Simulation summary

monoclinic SrBiSe3 (strontium bismuth selenide) (space group C2/m) was studied in DFT (PBEsol) (remark: without LO-TO splitting), where its highest optical phonon frequency at Γ equals 215 1/cm. Within r²SCAN+rVV10, tetragonal La2ZnSb4 (lanthanum zinc antimonide) (space group P-4m2) is found to have a G-modulus of 33.0 GPa, an E of 84.2 GPa, a Poisson's coefficient ν of 0.28, a ρ of 6.93 g/cm3, a K of 60.7 GPa and an A^U of 0.74. Ga on Ge's site in α-Ga4GeO8 (space group C2/m) (in the growth that favours it most) was studied in r²SCAN with HSE06 band edges, where its E_f(q = +1, E_F = E_VBM) equals 1.77 eV, its E_f(q = 0, E_F = E_VBM) equals 1.73 eV and its E_f(q = -1, E_F = E_VBM) equals 3.06 eV. hexagonal Hf2CAs (space group P63/mmc) ((0001) plane strained biaxially by +1%) was studied in HISS, where its average volume per atom equals 16 Å³/atom. Cs2CrSe3 (space group Cmcm) was studied in r²SCAN+rVV10, where its V_zz(Cs) equals 5.96 ×10²¹ V/m², its asymmetry parameter of the electric field gradient at Cs equals 0.76, its magnitude of e²qQ/h at the Cs site equals 0.494 MHz, its frequency of the uppermost Cs NQR line equals 0.099 MHz, its V_zz(Cr) equals 5.38 ×10²¹ V/m² and its asymmetry parameter of the electric field gradient at Cr equals 0.19. monoclinic InWO4 (indium tungsten oxide) (space group P21/c) was studied in r²SCAN+U, where its In root mean square displacement (1D RMSD) at 0 K equals 0.033 Å, its W root mean square displacement (1D RMSD) at 0 K equals 0.026 Å and its O root mean square displacement (1D RMSD) at 0 K equals 0.055 Å. Ca2Ag3Sn5 (space group Cmc21) was studied in DFT (r2SCAN), where its Fermi-level DOS projected onto Ca 3d orbitals (per eV per Ca atom) equals 0.29, its Fermi-level DOS projected onto Ag 4d orbitals (per eV per Ag atom) equals 0.065, its Fermi-level DOS projected onto Sn 5s orbitals (per eV per Sn atom) equals 0.093 and its Fermi-level DOS projected onto Sn 5p orbitals (per eV per Sn atom) equals 0.44. triclinic C28H22N4O2 (space group P-1) was studied in r²SCAN+rVV10, where its dE_g/dP equals -89.6 meV/GPa, its computed bandgap volume deformation potential α_V equals 1.04 eV, its computed dE_g^dir/d ln V equals 1.07 eV and its K equals 11.6 GPa. Y2Ir5Zn5 (space group Pmmm) was studied in DFT (r2SCAN), where its color coordinate L* equals 81, its CIELAB a* equals 1, its CIE 1976 b* coordinate equals 5 and its C* value in CIELAB color space equals 5. monoclinic PdGeSe4 (space group P2/m) was studied in PBEsol+DMFT, where its computed energy gap equals 0.0 eV. the fcc Co(111)/Mo(111) interface was studied in r²SCAN+rVV10, where its work of separation W_sep equals 4.14 J/m2, its shortest nearest-neighbour distance across the interface equals 2.42 Å and its contact potential difference Φ(Co) − Φ(Mo) equals 0.990 eV. Mobile holes (h⁺) in hexagonal yttrium(III) fluoride (space group P63/m) was studied in HSE06 with spin–orbit coupling, where its 900 K Seebeck coefficient when doped to 1e+18 carriers per cubic centimeter equals 881 μV K⁻¹, its 900 K Seebeck coefficient when doped to 1e+19 carriers per cubic centimeter equals 683 μV K⁻¹, its 900 K Seebeck coefficient when doped to 1e+20 carriers per cubic centimeter equals 485 μV K⁻¹ and its 900 K Seebeck coefficient when doped to 1e+21 carriers per cubic centimeter equals 291 μV K⁻¹. trigonal K3CaZn2F9 (potassium calcium zinc fluoride) (space group P-3m1) was studied in DFT (r2SCAN), where its electron effective mass equals 0.54 m_e. Within r²SCAN+rVV10 shifted to the HSE06 gap, Ca2CdSb2 (space group Pnma) is found to have an index of refraction along a at a wavelength of 589 nm of 4.13, a refractive index n_b at 589 nm of 4.34 and a n_c(589 nm) of 4.72. Within DFT (r2SCAN), stannite-type Cu2HgSiTe4 is found to have a computed energy gap of 0.3 eV. monoclinic Li3MnU2Se6 (lithium manganese uranium selenide) (space group C2/m) was studied in DFT (r2SCAN), where its Li–Se nearest-neighbor distance equals 2.79 Å, its Mn–Se nearest-neighbor distance equals 2.79 Å and its U–Se nearest-neighbor distance equals 2.86 Å. Within DFT (r2SCAN), monoclinic Y2Ti2SiO9 (space group C2/m) is found to have a V_zz(Si) of -1.95 ×10²¹ V/m² and an asymmetry parameter of the electric field gradient at Si of 0.33. Within DFT (r2SCAN), ScZrCr4 (space group I-4m2) is found to have a mean Bader atomic volume of scandium of 12.0 Å3, a mean Bader atomic volume of zirconium of 17.8 Å3 and a mean Bader atomic volume of chromium of 18.3 Å3. Within r²SCAN+rVV10, tetragonal LiTlBr4 (lithium thallium bromide) (space group I-4) is found to have a G-modulus of 5 GPa and an E of 14 GPa. A (101) slab of Ta2Al intermetallic (t ≈ 10 Å, outermost Al atoms replaced with Co) was studied in v2-sregTM, where its workfunction equals 4.3 eV. Within DFT (r2SCAN), monoclinic LaSmYMgO5Cl (space group P21/c) (remark: 4f moments left out) is found to have a magnetization M of 0.0 μ_B/atom. Mobile holes (h⁺) in monoclinic Na3B3O4(OH)4 (space group Cc) was studied in HSE06 with spin–orbit coupling (remark: The holes are so heavy that they may hop rather than move in bands, which the calculation assumes), where its 900 K Seebeck coefficient when doped to 1e+18 carriers per cubic centimeter equals 847 μV K⁻¹, its 900 K Seebeck coefficient when doped to 1e+19 carriers per cubic centimeter equals 648 μV K⁻¹, its 900 K Seebeck coefficient when doped to 1e+20 carriers per cubic centimeter equals 450 μV K⁻¹ and its 900 K Seebeck coefficient when doped to 1e+21 carriers per cubic centimeter equals 249 μV K⁻¹. Within PET-OMat-S (machine-learned potential), rhombohedral Zn6Sn intermetallic (space group R-3m) is found to have a heat of formation of 0.1 eV/atom. hexagonal ScZrP (scandium zirconium phosphide) (space group P-62m) was studied in DFT (r2SCAN), where its mean Bader atomic volume of scandium equals 11.2 Å3, its mean Bader atomic volume of zirconium equals 19.1 Å3 and its mean Bader atomic volume of phosphorus equals 24.4 Å3. Within Stillinger-Weber (force field), cubic ordered Cd0.75Hg0.25Te (space group P-43m) is found to have an average volume per atom of 34 Å³/atom. tetragonal SrCu2GeS4 (space group I-42m) was studied in hybrid DFT (HSE06), where its computed smallest direct band-gap energy E_g,dir equals 1.97 eV and its computed E_gap with SO coupling equals 1.97 eV. Measurements on SrCu2GeS4 (trigonal) find a band gap of 2.8 eV. Within r²SCAN+rVV10, tetragonal BaAg6Bi2 intermetallic (space group P4/mmm) is found to have a V_zz(Ba) of 1.52 ×10²¹ V/m², an asymmetry parameter of the electric field gradient at Ba of 0.00, a magnitude of e²qQ/h at the Ba site of 8.70 MHz, a frequency of the uppermost Ba NQR line of 4.35 MHz, a V_zz(Bi) of 54.5 ×10²¹ V/m² and an asymmetry parameter of the electric field gradient at Bi of 0.00. cubic Ti12Mn12N5 (titanium manganese nitride) (space group F-43m) (double counting: fixed, bands: r2scan, kelvin: 600) was studied in r²SCAN+DMFT at 600 K with a fixed double counting, where its percentage of magnetic-ion-derived states at the poorer edge of the DMFT gap E_g, reported as 0 if E_g is zero or set by a wide band equals 0.00 %. The (112) surface of tetragonal SrRuO4 (strontium ruthenium oxide) (space group I41/a) (O-terminated, with O beneath) was studied in DFT (r2SCAN), where its surface energy per unit area equals 0.6 J/m2. rhombohedral caesium lead bromide (space group R-3c) (+3% biaxial strain in (0001), no Poisson relaxation) was studied in DFT (LDA), where its computed energy gap equals 1.6 eV. Within r²SCAN with HSE06 band edges, the nitrogen self-interstitial in monoclinic Sr2VN3 (strontium vanadium nitride) (space group C2/c) (remark: further charges may be stable) is found to have an ε(+3/+1) − E_v of 0.18 eV, an E_c − ε(+3/+1) of 2.35 eV, an ε(+1/0) − E_v of 0.91 eV, an E_c − ε(+1/0) of 1.63 eV, an ε(0/-1) − E_v of 1.97 eV and an E_c − ε(0/-1) of 0.57 eV. Within r²SCAN+rVV10, trigonal HfTeS (space group P3m1) is found to have a V_zz(Hf) of -1.83 ×10²¹ V/m², an asymmetry parameter of the electric field gradient at Hf of 0.00, a magnitude of e²qQ/h at the Hf site of 149 MHz, a frequency of the uppermost Hf NQR line of 31.9 MHz, a V_zz(Te) of -6.85 ×10²¹ V/m² and an asymmetry parameter of the electric field gradient at Te of 0.00.